SevenNet-l3i5 (machine-learned potential) predicts that PdNiSn in P4/nmm (remark: without LO-TO splitting) has a highest phonon wavenumber at q = 0 (without LO–TO splitting) of 235 cm⁻¹.
r²SCAN+SOC predicts that NaCrGeSe3 in P21/m has a spin-only saturation magnetization μ₀M_s of 0.26 T.
HSE06+SOC gives electron carriers in Cs2Pt in P63/mmc a Seebeck coefficient S at T = 600 K and doping concentration 1e+18 cm⁻³ of -734 μV K⁻¹, a Seebeck coefficient S at T = 600 K and doping concentration 1e+19 cm⁻³ of -536 μV K⁻¹, a Seebeck coefficient S at T = 600 K and doping concentration 1e+20 cm⁻³ of -338 μV K⁻¹ and a Seebeck coefficient S at T = 600 K and doping concentration 1e+21 cm⁻³ of -146 μV K⁻¹.
MACE-MPA-0 (machine-learned potential) gives Ni2GeSi in Pmc21 an enthalpy of formation of -0.4 eV/atom.